Ag2Zn8Al3 (space group P2/m, No. 10)
functional: r2SCAN meta-GGA
electric field gradient Vzz at Ag: -1.73 ×10²¹ V/m²
EFG asymmetry (Ag): 0.73

Rb2Cu2ZrTe4 (space group C222)
functional: r²SCAN+rVV10
electric field gradient Vzz at Rb: -1.36 ×10²¹ V/m²
EFG asymmetry (Rb): 0.06
absolute value of eQV_zz/h at the rubidium nucleus: 4.40 MHz
highest zero-field quadrupole resonance frequency of the Rb nuclei: 2.20 MHz
electric field gradient Vzz at Zr: 2.96 ×10²¹ V/m²
EFG asymmetry (Zr): 0.01

Nb6NiRu (space group I4/mmm)
functional: r2SCAN meta-GGA
electric field gradient Vzz at Ni: -3.58 ×10²¹ V/m²
EFG asymmetry (Ni): 0.00
absolute value of eQV_zz/h at the nickel nucleus: 14.0 MHz
highest zero-field quadrupole resonance frequency of the Ni nuclei: 7.00 MHz
electric field gradient Vzz at Ru: -12.2 ×10²¹ V/m²
EFG asymmetry (Ru): 0.00

C4H10Cl2N6O4Zn (space group P2_1/c, No. 14)
functional: r²SCAN+rVV10
electric field gradient Vzz at Zn: -4.32 ×10²¹ V/m²
EFG asymmetry (Zn): 0.91
absolute value of eQV_zz/h at the zinc nucleus: 12.8 MHz
highest zero-field quadrupole resonance frequency of the Zn nuclei: 3.42 MHz
electric field gradient Vzz at Cl: 3.24 ×10²¹ V/m²
EFG asymmetry (Cl): 0.52